DFT results

crystal  space group  functional  ρλ product along the least favorable axis [×10⁻¹⁶ Ω m²]  current spin polarization [%]
orthorhombic Ti₅NbAl₆  Immm, No. 71  r²SCAN  23.6  -6